orthorhombic silver indium sulfide [Amm2] was studied in optPBE-vdW (remark: doubtful: it includes the strain energy of another functional's geometry), where its energy relative to the Pmn21 order equals 16.25 meV/atom.